Computed values

Compound	Space group	Functional	Absorption of a small sphere in water (400 to 700 nm) [μm²/μm³]	Absorption of a small sphere in water (700 to 1350 nm) [μm²/μm³]
hexagonal DyRh₃B₂	P6/mmm	r²SCAN	18	3.7
Ta4NiAs	I422	r²SCAN	12	4.5